CaFe5 in P6/mmm
functional: BEEF-vdW
unit-cell volume (6 atoms): 90.20 Å³

CaPbSn2O6 in P4/mmm
functional: PBEsol
volume of the conventional unit cell (10 atoms): 132.7 Å³